r²SCAN gives YAuGa6 (P4/mmm) a product of resistivity and electron mean free path along the least favourable axis of 38.7 ×10⁻¹⁶ Ω m².

r²SCAN predicts that La2Pd7In12 (P-6) has a product of resistivity and electron mean free path along the least favourable axis of 54.5 ×10⁻¹⁶ Ω m².

r²SCAN predicts that Cu8ZnAl4 (Pmm2) has a product of resistivity and electron mean free path along the least favourable axis of 17.3 ×10⁻¹⁶ Ω m².

r²SCAN predicts that ScAl2Si (I4/mmm) has a product of resistivity and electron mean free path along the least favourable axis of 14.2 ×10⁻¹⁶ Ω m².

r²SCAN gives Co7Ni2Ir (C2/m) a product of resistivity and electron mean free path along the least favourable axis of 9.99 ×10⁻¹⁶ Ω m² and a spin polarisation of the current of 47 %.

r²SCAN gives Ti4Co5Ni (P4/mmm) a product of resistivity and electron mean free path along the least favourable axis of 43.0 ×10⁻¹⁶ Ω m² and a spin polarisation of the current of 34 %.

r²SCAN predicts that MoNiP8 (P-31c) has a product of resistivity and electron mean free path along the least favourable axis of 103 ×10⁻¹⁶ Ω m².

r2SCAN+rVV10 predicts that Y2Bi (P4/nmm) has a product of resistivity and electron mean free path along the least favourable axis of 82.1 ×10⁻¹⁶ Ω m² and a spin polarisation of the current of 13 %.

r²SCAN gives Zn3Ta14S24 (P1) a product of resistivity and electron mean free path along the least favourable axis of 672 ×10⁻¹⁶ Ω m².

r2SCAN+rVV10 predicts that Ba2Pd2Bi (C2/c) has a product of resistivity and electron mean free path along the least favourable axis of 65.7 ×10⁻¹⁶ Ω m².

r²SCAN gives Ba2Cu2Zn3 (C2/m) a product of resistivity and electron mean free path along the least favourable axis of 22.5 ×10⁻¹⁶ Ω m².

r²SCAN gives CaSc5In3 (P63/mcm) a product of resistivity and electron mean free path along the least favourable axis of 53.3 ×10⁻¹⁶ Ω m² and a spin polarisation of the current of 22 %.

r²SCAN predicts that Ca4RhGe (C2/c) has a product of resistivity and electron mean free path along the least favourable axis of 47.0 ×10⁻¹⁶ Ω m² and a spin polarisation of the current of 2 %.

r²SCAN gives Y2AgIn8 (P4/mmm) a product of resistivity and electron mean free path along the least favourable axis of 23.5 ×10⁻¹⁶ Ω m².

r²SCAN predicts that BaCa19 (P4/mmm) has a product of resistivity and electron mean free path along the least favourable axis of 30.7 ×10⁻¹⁶ Ω m².

r²SCAN predicts that ZrCu6Al6 (Immm) has a product of resistivity and electron mean free path along the least favourable axis of 17.5 ×10⁻¹⁶ Ω m².

r²SCAN gives Ti2IrPdGa2 (P-6m2) a product of resistivity and electron mean free path along the least favourable axis of 18.1 ×10⁻¹⁶ Ω m².

r²SCAN gives BaAu6Sn8 (R-3) a product of resistivity and electron mean free path along the least favourable axis of 23.8 ×10⁻¹⁶ Ω m².

r²SCAN gives Mn5Si3 (I4mm) a product of resistivity and electron mean free path along the least favourable axis of 39.9 ×10⁻¹⁶ Ω m².

r²SCAN gives Ca5Mg2In (Pbam) a product of resistivity and electron mean free path along the least favourable axis of 29.2 ×10⁻¹⁶ Ω m².

r²SCAN gives Zr3CuGa3 (C2/m) a product of resistivity and electron mean free path along the least favourable axis of 29.4 ×10⁻¹⁶ Ω m² and a spin polarisation of the current of 17 %.

r²SCAN predicts that MgZr2Zn2 (P4/mbm) has a product of resistivity and electron mean free path along the least favourable axis of 25.9 ×10⁻¹⁶ Ω m².

r²SCAN gives LaY2Mg (P4mm) a product of resistivity and electron mean free path along the least favourable axis of 61.5 ×10⁻¹⁶ Ω m².

r²SCAN predicts that Sc2NiP (Amm2) has a product of resistivity and electron mean free path along the least favourable axis of 36.2 ×10⁻¹⁶ Ω m².